{"compound": "η-carbide Mo3Mn3C", "method": "r2SCAN+DMFT at 600 K with a fixed double counting", "magnetic-ion share of the DMFT DOS at the gap edge where that share is smaller (0 if gapless or if a wide band sets the gap) [%]": 0.00}
{"compound": "YNiSb(110) [F-43m]/GaSb(110) [F-43m] interface", "method": "r2SCAN+rVV10 with HSE06 band edges", "valence-band edge of the film above that of the substrate [eV]": 0.33, "conduction-band edge of the film above that of the substrate [eV]": 0.12}
{"compound": "Be2Sn2AsP3", "space_group": "C2", "system": "evaluated at temperature T = 300 K", "method": "r²SCAN", "lattice thermal conductivity κL of an individual 100 nm crystallite along the a axis [W/(m·K)]": 7.5, "lattice thermal conductivity along the b axis within a single 100 nm grain [W/(m·K)]": 7.8, "c-axis lattice thermal conductivity of a single 100 nm grain [W/(m·K)]": 7.9}
{"compound": "Ba2LaInO5", "space_group": "Cmc21", "system": "holes", "method": "HSE06 + spin-orbit coupling", "max. power factor/τ (T = 300 K) [×10¹⁰ W/(m K² s)]": 7.3, "max. power factor/τ (T = 600 K) [×10¹⁰ W/(m K² s)]": 11, "max. power factor/τ (T = 900 K) [×10¹⁰ W/(m K² s)]": 14}
{"compound": "Co3NiAl2", "space_group": "Cm", "method": "r²SCAN", "net magnetization [Bohr magnetons per atom]": 0.82}
{"compound": "AgNi(O2)2", "space_group": "P-1", "method": "r2SCAN+U", "remark": "metallic, and in good metals electrons carry most of the heat", "Pugh ratio (K/G)": 2.79, "longitudinal speed of sound [km s⁻¹]": 5.68, "transverse wave speed cT [km s⁻¹]": 2.79, "average speed of sound [km s⁻¹]": 3.14, "TD [K]": 423, "minimum phonon thermal conductivity [W/(m·K)]": 1.3}
{"compound": "PaOAt2", "space_group": "R3m", "method": "r2SCAN+rVV10", "Js [T]": 0.10}
{"compound": "Cr(110) on a Ga2O3(010) (β-gallia type) substrate", "method": "r2SCAN+rVV10", "remark": "the interface didn't stay intact", "equilibrium interface separation deq [Å]": 1.22}
{"compound": "CaSiTeO6", "space_group": "P312", "system": "holes", "method": "r2SCAN + spin-orbit coupling", "remark": "The holes are so heavy that they may hop rather than move in bands, which the calculation assumes", "thermopower S with 1e+18 carriers/cm³ at 600 K [μV/K]": 882, "thermopower S with 1e+19 carriers/cm³ at 600 K [μV/K]": 684, "thermopower S with 1e+20 carriers/cm³ at 600 K [μV/K]": 486, "thermopower S with 1e+21 carriers/cm³ at 600 K [μV/K]": 288}
{"compound": "AgInZrTe3", "space_group": "P21/m", "method": "r2SCAN+rVV10", "electron occupation of the 4d subshell per silver atom": 9.8, "centre of gravity of the occupied Ag 4d states with respect to the top of the valence band [eV]": -5.19, "electron occupation of the 5s subshell per indium atom": 1.8, "centre of gravity of the occupied In 5s states with respect to the top of the valence band [eV]": -4.02, "electron occupation of the 5p subshell per indium atom": 1.2, "electron occupation of the 4d subshell per zirconium atom": 2.9}
{"compound": "Sc4Cr2Al3C3", "space_group": "C2/c", "method": "r²SCAN", "electron occupation of the 2p subshell per carbon atom": 3.3, "EF-referenced center of mass of the occupied C 2p partial DOS [eV]": -3.15}
{"compound": "NiFeGaO4", "space_group": "Imma", "method": "r2SCAN+U", "μ_Ni [μ_B]": -1.63, "μ_Fe [μ_B]": 3.78}
{"compound": "RbMg4P2As", "space_group": "P4/mmm", "system": "uniaxial strain ∥ [100]: +3.6%", "method": "LDA", "lowest zone-centre optic mode frequency (negative when imaginary) [cm^-1]": 27.64}
{"compound": "Y2Ti2O5Se2", "space_group": "I4/mmm", "system": "holes", "method": "r2SCAN + spin-orbit coupling", "remark": "The undoped crystal's own electrons and holes change the coefficient by 10 μV/K or more up to 10¹⁹ per cm³ at 600 K and up to 10²⁰ at 900 K, and the second set's often at heavier doping and lower temperature too. Those values, of which some even have their sign reversed, hang on the gap, and on giving electrons and holes the same relaxation time. r2SCAN usually makes a gap too narrow. HSE06 gives these bands a gap of 1.13 eV", "maximum power factor divided by relaxation time at 300 K with a Seebeck coefficient magnitude of at least 100 μV/K [×10¹⁰ W/(m K² s)]": 4.1}
{"compound": "BaCaSr2Zn2Bi4", "space_group": "Cm", "system": "-1.5% biaxial strain in the (001) plane", "method": "GGA-PBEsol", "volume [Å³/atom]": 32.3}
{"compound": "FrK4F5", "space_group": "C2/m", "method": "r²SCAN", "root-mean-square displacement of francium atoms along a at 298 K [Å]": 0.142, "b-axis RMS displacement of Fr at 298 K [Å]": 0.122, "root-mean-square displacement of francium along the c axis at 298 K [Å]": 0.134, "root-mean-square displacement of potassium atoms along a at 298 K [Å]": 0.132, "b-axis RMS displacement of K at 298 K [Å]": 0.131, "root-mean-square displacement of potassium along the c axis at 298 K [Å]": 0.138}
{"compound": "Mn4Pd5In", "space_group": "Pmmm", "method": "r²SCAN", "net magnetization [Bohr magnetons per atom]": 0.00}
{"compound": "Cs2Cd3TeS3", "space_group": "Pna21", "system": "lithium atom occupying a cadmium lattice site (LiCd)", "method": "the study of a defect (r2SCAN+rVV10, against HSE06's band edges)", "defect formation energy (DFE) with EF at the center of the band gap, under defect-favoring growth conditions [eV]": 0.43}
{"compound": "SnGe5Te7", "space_group": "Cmc21", "method": "r2SCAN+rVV10", "bulk resistivity times mean free path along the axis where the product is largest [×10⁻¹⁶ Ω m²]": 77.4}
{"compound": "La3BiO", "space_group": "R-3m", "method": "HSE", "density of states within about 0.4 eV of the Fermi energy [states/eV per atom]": 0.867}
{"compound": "Y2FeCrO6", "space_group": "P21/c", "system": "evaluated at temperature T = 600 K", "method": "r2SCAN+U", "percentage ratio of third-order to harmonic forces under classical thermal sampling": 20, "percent 4-phonon contribution to τ⁻¹ of heat-carrying phonons": 13, "percentage of κ_lat carried by phonon coherences": 21}
{"compound": "Ra2Ca2Bi2O", "space_group": "I4/mmm", "method": "r2SCAN+rVV10", "nearest-neighbour Ca–O distance [Å]": 2.50, "nearest-neighbour Ra–O distance [Å]": 3.00, "nearest-neighbour Ca–Bi distance [Å]": 3.37}
{"compound": "YScCu2O4", "space_group": "P-3m1", "system": "(11-20)-oriented surface, 6.7 Å thick film", "method": "optPBE-vdW", "calculated smallest valence-to-conduction band gap at the same k-point [eV]": 2.016}
{"compound": "MnBrCl2", "space_group": "C2/m", "method": "r2SCAN+U+rVV10", "maximum local spin magnetic moment μ_spin within a sphere [μ_B]": 3.79}
{"compound": "CaGa4O7", "space_group": "C2/c", "system": "phosphorus atom occupying an oxygen lattice site (PO) (site 1 of 4), 1 out of 14", "method": "GGA-PBEsol", "substitution energy E_sub [eV]": 5.33}
{"compound": "Sr5Cu2Ga", "space_group": "I4/mcm", "method": "r²SCAN", "Js [T]": 0.002, "degree of spin polarisation at the Fermi energy [%]": -2}
{"compound": "Mg3HgSe4", "space_group": "P-43m", "system": "holes", "method": "HSE06 + spin-orbit coupling", "thermopower S with 1e+18 carriers/cm³ at 600 K [μV/K]": 679, "thermopower S with 1e+19 carriers/cm³ at 600 K [μV/K]": 481, "thermopower S with 1e+20 carriers/cm³ at 600 K [μV/K]": 288, "thermopower S with 1e+21 carriers/cm³ at 600 K [μV/K]": 131}
{"compound": "CdHg3Sb4As4", "space_group": "R3m", "method": "PET-OMat-S (machine-learned potential)", "remark": "doubtful: it relaxed to a cell whose proportions differ from the given one's by over 8%", "volume [Å³/atom]": 30.1}
{"compound": "Ba2MgSb2", "space_group": "Cmc21", "method": "r²SCAN", "powder SHG coefficient [pm/V]": 6.02, "d_max for E(2ω) ∥ E(ω) [pm/V]": 9.38, "Miller's rule coefficient Δ [pm/V]": 0.013}
{"compound": "AgZnInTe3", "space_group": "C2221", "method": "r2SCAN+rVV10", "ρ [g/cm3]": 5.88, "energy relative to the most stable decomposition products [meV per atom]": 10, "cohesive energy (E_coh) [eV per atom]": 2.89}
{"compound": "Sr3MgGe2", "space_group": "Ibam", "method": "r²SCAN", "mean Bader charge on strontium atoms [e]": 1.28, "mean Bader charge on magnesium atoms [e]": 1.43, "mean Bader charge on germanium atoms [e]": -2.63}
{"compound": "La2YRhO6", "space_group": "P21/c", "system": "missing yttrium atom (VY)", "method": "DD-RSH-CAM", "(2-/3-) thermodynamic transition level above the valence band edge [eV]": 1.48, "(2-/3-) thermodynamic transition level below the conduction band edge [eV]": 3.46}